Calculated properties

Fe3CoNi8 (C2/m, monoclinic) | PBEsol (remark: another spin order may be lower) | total magnetic moment: 14.84 μB/formula unit
Mn3AlAs3 (P63mc) | r2SCAN+rVV10 | total magnetic moment: 0.00 μB/formula unit
BaNiCrF7 (Imma, orthorhombic) | PBE | total magnetic moment: 1.0 μB/formula unit
LiGaO2 (Pna21) | r2SCAN | total magnetic moment: 0.00 μB/formula unit
KLiBi2S4 (R-3m) | r2SCAN+rVV10 | total magnetic moment: 0.00 μB/formula unit
anatase TiO2 | HSE06 | total magnetic moment: 0.00 μB/formula unit
Ti2CrN (P-3m1, trigonal) | r2SCAN | total magnetic moment: 0.00 μB/formula unit
Ta2Cr2C3 (R-3m, rhombohedral) | r2SCAN | total magnetic moment: 0.00 μB/formula unit
Be11RhSe12 (C2, monoclinic) | r2SCANh | total magnetic moment: 0.00 μB/formula unit
Ti6Mn5Ga (Immm, orthorhombic) | r2SCAN | total magnetic moment: 5.09 μB/formula unit
SrRh2 (Fd-3m) | r2SCAN | total magnetic moment: 0.53 μB/formula unit
Ca3Ni13B2 (P6/mmm, hexagonal) | PBE | total magnetic moment: 3.03 μB/formula unit
CdBe2Se3 (Cc, monoclinic) | r2SCAN | total magnetic moment: 0.00 μB/formula unit
Mg4ZnO5 (I4/m, tetragonal) | r2SCAN+rVV10 | total magnetic moment: 0.00 μB/formula unit
ScTiN2 (R-3m, rhombohedral) | r2SCAN | total magnetic moment: 0.00 μB/formula unit
Cs2KHoCl6 (Fm-3m, cubic) | LDA (remark: another spin order may be lower) | total magnetic moment: 4.0 μB/formula unit